Pd₃Ga₇ [Im3̄m] was studied in r²SCAN, where its conventional cell volume equals 676.7 Å³, its number of atoms in the cell equals 40 and its volume per atom equals 16.92 Å³.